{"compound": "Ga4Mn2Sc", "space_group": "I4/mmm, No. 139", "method": "r2SCAN+rVV10", "volume of the conventional unit cell (14 atoms) [Å³]": 214.0}
{"compound": "CrFeO3", "space_group": "R3c", "method": "SevenNet-0 (machine-learned potential)", "unit cell volume (hexagonal axes, Z = 6) [Å³]": 312.5}
{"compound": "Ga5P2As3", "space_group": "Imm2, No. 44", "method": "r2SCAN", "cell volume [Å³]": 433.9, "number of formula units Z": 2, "volume per atom [Å³]": 21.70}
{"compound": "Zn2SSe", "space_group": "P3m1, No. 156", "method": "PBEsol", "unit-cell volume [Å³]": 83.03, "number of formula units Z": 1, "volume per atom [Å³]": 20.76}
{"compound": "IrRuGe2", "space_group": "Pmn21, No. 31", "method": "PBEsol", "volume of the conventional unit cell (Z = 2) [Å³]": 117.7}
{"compound": "ThLaH4", "space_group": "I41/amd, No. 141", "method": "r2SCAN", "unit-cell volume [Å³]": 343.7, "number of formula units Z": 4, "volume per atom [Å³]": 14.32}
{"compound": "tin triphosphide", "space_group": "Pmm2, No. 25", "method": "PBEsol+D3(BJ)", "unit cell volume (Z = 1) [Å³]": 71.68}
{"compound": "Ir2Zr2Ca", "space_group": "I4/mmm, No. 139", "method": "r2SCAN+rVV10", "cell volume (Z = 2) [Å³]": 222.1}
{"compound": "InY3Mg2", "space_group": "P-3m1, No. 164", "method": "SOGGA", "volume of the unit cell (6 atoms) [Å³]": 155.4, "volume per atom [Å³]": 25.90}
{"compound": "MgHg5S3Se3", "space_group": "P3m1", "method": "r2SCAN", "unit-cell volume [Å³]": 327.2, "number of formula units Z": 1, "volume per atom [Å³]": 27.27}
{"compound": "spinel V2LiO4", "method": "PBEsol", "unit cell volume [Å³]": 537.6, "number of formula units Z": 8}
{"compound": "strontium zinc oxide", "space_group": "P3121, No. 152", "method": "r2SCAN", "unit cell volume [Å³]": 182.1, "number of formula units Z": 3}
{"compound": "MAX-phase niobium gallium carbide", "method": "revTPSS", "unit-cell volume [Å³]": 115.0, "number of atoms in the cell": 8}
{"compound": "Cr2MnGeSe6", "space_group": "R3, No. 146", "method": "PBEsol", "cell volume V (hexagonal axes) [Å³]": 597.1, "number of formula units Z": 3}
{"compound": "Al2K2Sb2O7", "space_group": "R-3m, No. 166", "method": "r2SCAN", "cell volume V (hexagonal axes) [Å³]": 695.0, "number of atoms in the cell": 39}
{"compound": "RhTa", "space_group": "P4/mmm, No. 123", "method": "OFR2", "cell volume V [Å³]": 30.91, "number of atoms in the cell": 2}
{"compound": "C6H11I3N2O", "space_group": "P21/c", "method": "PET-OMat-S (machine-learned potential)", "cell volume [Å³]": 1467, "number of atoms in the cell": 92}
{"compound": "In2Sb2SeTe5", "space_group": "Cm, No. 8", "method": "LDA", "cell volume V [Å³]": 590.4, "number of atoms in the cell": 20, "volume per atom [Å³]": 29.52}
{"compound": "TiSiC2", "space_group": "P3m1, No. 156", "method": "PBE", "volume of the unit cell [Å³]": 94.82, "number of atoms in the cell": 8}
{"compound": "Ir5Zr4Mg", "space_group": "P4/mmm, No. 123", "method": "r2SCAN", "volume of the conventional unit cell [Å³]": 173.4, "number of atoms in the cell": 10, "volume per atom [Å³]": 17.34}
{"compound": "PtHf2Si2", "space_group": "C2/m, No. 12", "method": "HSE06", "unit-cell volume (20 atoms) [Å³]": 332.6}
{"compound": "Cd2Hg3Se5", "space_group": "R3m", "method": "LDA", "volume of the unit cell (hexagonal axes) [Å³]": 852.5, "number of formula units Z": 3}
{"compound": "Bi5ZnPr3", "space_group": "P63/mcm, No. 193", "method": "r2SCAN", "cell volume [Å³]": 536.9, "number of formula units Z": 2}
{"compound": "Ni3PtGe4", "space_group": "Pm, No. 6", "method": "MACE-MPA-0 (machine-learned potential)", "cell volume V (8 atoms) [Å³]": 116.6, "volume per atom [Å³]": 14.58}